Computed values

crystal & space group & case & functional & remark & result \\
\hline
LaNbO4 & I41/a, No. 88 & point defect V_O & HSE06 & - & transition level above valence band (-1/-2) 5.77 eV \\
YSc3Se6 & P21/m, No. 11 & point defect V_Se, 2e site (0.45, 0.25, 0.11) & r2SCAN with HSE06 band edges & further charges may be stable & transition level above valence band (+2/+1) 1.06 eV; transition level below conduction band (+2/+1) 0.11 eV; transition level above valence band (+1/0) 1.14 eV; transition level below conduction band (+1/0) 0.03 eV \\
Lu3ScO6 & R-3 & interstitial Lu & r2SCAN with HSE06 band edges & - & transition level above valence band (0/-1) 5.60 eV; transition level below conduction band (0/-1) 0.35 eV \\
CuInZrSe3 & Cmcm, No. 63 & point defect V_Zr & r2SCAN with HSE06 band edges & - & transition level above valence band (-3/-4) 0.02 eV; transition level below conduction band (-3/-4) 0.77 eV \\
CaC2O4 & Pmna, No. 53 & point defect Cl_O, Wyckoff site 4h, x = 0, y = 0.47, z = 0.18 & DD-RSH-CAM & - & transition level above valence band (+1/0) 4.84 eV; transition level below conduction band (+1/0) 3.65 eV; transition level above valence band (0/-1) 7.80 eV; transition level below conduction band (0/-1) 0.68 eV \\
rutile GeO2 & - & N_O–N_O & HSE06 & - & transition level above valence band (-1/-2) 2.53 eV; transition level below conduction band (-1/-2) 1.21 eV \\
ErBi2O4Cl & P4/mmm, No. 123 & point defect V_Er & r2SCAN with HSE06 band edges & further charges may be stable; 4f levels left out & transition level above valence band (+3/+1) 0.22 eV; transition level below conduction band (+3/+1) 2.23 eV; transition level above valence band (+1/-2) 0.76 eV; transition level below conduction band (+1/-2) 1.69 eV; transition level above valence band (-2/-3) 1.11 eV; transition level below conduction band (-2/-3) 1.33 eV \\
YSc3O6 & P21/m, No. 11 & point defect Mg_Sc, 2e site (0.45, 0.25, 0.33) & HSE06 & - & transition level above valence band (+1/-1) 0.60 eV; transition level below conduction band (+1/-1) 3.67 eV \\
AgInS2 & Pna21 & Ni on In's site & r2SCAN with HSE06 band edges & further charges may be stable & transition level above valence band (0/-1) 0.95 eV; transition level below conduction band (0/-1) 0.66 eV \\
LaAlO3 & Cmcm, No. 63 & point defect Mg_La, 8e site (0.33, 0, 0) & r2SCAN with HSE06 band edges & - & transition level above valence band (0/-1) 1.52 eV; transition level below conduction band (0/-1) 4.56 eV \\
MgSeO4 & Pnma, No. 62 & point defect Cu_Mg & HSE06 & - & transition level above valence band (+1/0) 0.39 eV; transition level below conduction band (+1/0) 5.24 eV; transition level above valence band (0/-1) 4.51 eV; transition level below conduction band (0/-1) 1.11 eV; transition level above valence band (-1/-2) 4.83 eV; transition level below conduction band (-1/-2) 0.79 eV \\
zinc-blende Si0.5Ge0.5 & - & V_Ge–H_i, compositionally ordered alloy & HSE06 & v_Ge–H_i(0) can rearrange into a lower defect; v_Ge–H_i(-1) can rearrange into a lower defect & transition level above valence band (0/-1) 0.45 eV; transition level below conduction band (0/-1) 0.65 eV \\
ordered Mg0.5Cd0.5Se & P-4m2, No. 115 & point defect Li_Mg & r2SCAN+rVV10 with HSE06 band edges & further charges may be stable & transition level above valence band (0/-1) 0.62 eV; transition level below conduction band (0/-1) 1.87 eV \\
SrB2O4 & Pbcn, No. 60 & point defect Si_B & HSE06 & - & transition level above valence band (+1/-1) 4.52 eV; transition level below conduction band (+1/-1) 2.31 eV \\
C & Fd-3m, No. 227 & Ge_C–O_C & HSE06 & - & transition level above valence band (+2/+1) 0.24 eV; transition level below conduction band (+2/+1) 5.06 eV; transition level above valence band (+1/0) 2.09 eV; transition level below conduction band (+1/0) 3.21 eV; transition level above valence band (0/-1) 3.66 eV; transition level below conduction band (0/-1) 1.64 eV \\
A-type La2O3 & - & Si_La–V_O & r2SCAN & - & transition level above valence band (+3/+2) 3.03 eV; transition level above valence band (+2/+1) 3.26 eV; transition level above valence band (+1/-1) 3.93 eV \\
Ge2TeSe & R3m & Ga on Ge's site, site 3a at 0 0 0.17 & DD-RSH-CAM & - & transition level above valence band (0/-1) 0.01 eV; transition level below conduction band (0/-1) 0.35 eV \\
beta-SrAl2O4 & P63, No. 173 & point defect Cr_Al & HSE06 & - & transition level above valence band (+2/+1) 0.98 eV; transition level below conduction band (+2/+1) 4.85 eV; transition level above valence band (+1/0) 3.20 eV; transition level below conduction band (+1/0) 2.63 eV; transition level above valence band (0/-1) 4.70 eV; transition level below conduction band (0/-1) 1.13 eV \\
WMoSe4 & Cmm2 & Ni on W's site & r2SCAN+rVV10 with HSE06 band edges & further charges may be stable & transition level above valence band (+1/0) 0.41 eV; transition level below conduction band (+1/0) 1.08 eV; transition level above valence band (0/-1) 0.44 eV; transition level below conduction band (0/-1) 1.06 eV; transition level above valence band (-1/-3) 1.31 eV; transition level below conduction band (-1/-3) 0.19 eV \\
α-Al2O3 & R-3c, No. 167 & Mg_Al–Cu_i & HSE06 & Mg_Al–Cu_i can rearrange into a lower defect & transition level above valence band (+1/0) 3.26 eV; transition level below conduction band (+1/0) 4.84 eV \\
inverse spinel MgGa2O4 & Imma, No. 74 & point defect Mg_Ga, Wyckoff position 4a (0, 0, 0) & DD-RSH-CAM & further charges may be stable & transition level above valence band (0/-1) 2.01 eV; transition level below conduction band (0/-1) 4.12 eV \\
m-ZrO2 & - & point defect Cl_i & HSE06 & further charges may be stable & transition level above valence band (+3/+1) 1.35 eV; transition level below conduction band (+3/+1) 3.90 eV; transition level above valence band (+1/-1) 1.96 eV; transition level below conduction band (+1/-1) 3.30 eV \\
low quartz (SiO2) & - & point defect P_Si & r2SCAN & - & transition level above valence band (+1/-1) 5.12 eV \\
ZrSiO4 & I41/amd, No. 141 & F_O–V_Si & r2SCAN & F_O–v_Si(+1) can rearrange into a lower defect; the host may rearrange around F_O–v_Si(+1); F_O–v_Si can rearrange into a lower defect & transition level above valence band (+1/0) 1.05 eV \\
K2Mg2AsP & P4mm & C on P's site & r2SCAN+rVV10 with HSE06 band edges & - & transition level above valence band (0/-1) 1.20 eV; transition level below conduction band (0/-1) 1.07 eV \\
Sr2ZnN2 & I4/mmm & Al on Zn's site & r2SCAN with HSE06 band edges & - & transition level above valence band (+1/0) 1.05 eV; transition level below conduction band (+1/0) 0.62 eV \\
CsBiF6 & R-3, No. 148 & point defect Sn_Bi & DD-RSH-CAM & further charges may be stable & transition level above valence band (0/-1) 4.86 eV; transition level below conduction band (0/-1) 4.20 eV \\
MgGeN2 & I-42d, No. 122 & point defect Al_Mg & HSE06 & - & transition level above valence band (+1/0) 3.91 eV; transition level below conduction band (+1/0) 0.05 eV \\
Ba3Al3As5 & R-3c & As vacancy, site 18e at 0.63 0 0.25 & HSE06 & further charges may be stable & transition level above valence band (+3/+1) 0.07 eV; transition level below conduction band (+3/+1) 1.87 eV; transition level above valence band (+1/0) 1.43 eV; transition level below conduction band (+1/0) 0.52 eV; transition level above valence band (0/-1) 1.53 eV; transition level below conduction band (0/-1) 0.42 eV \\
Na3As & P63/mmc, No. 194 & point defect H_i & r2SCAN with HSE06 band edges & - & transition level above valence band (+1/0) 0.73 eV; transition level below conduction band (+1/0) 0.01 eV \\
3R-WSe2 & - & point defect Br_Se, Wyckoff position 3a (0, 0, 0.42) & r2SCAN+rVV10 with HSE06 band edges & - & transition level above valence band (+1/0) 1.36 eV; transition level below conduction band (+1/0) 0.18 eV \\
CaCdSn2Se4 & P2/m, No. 10 & point defect La_Ca & HSE06 & - & transition level above valence band (+1/0) 0.27 eV; transition level below conduction band (+1/0) 0.00 eV \\